DFT-PBE run on TiNb3 (P4/mmm) finished: net magnetic moment = 0.00 μB per formula unit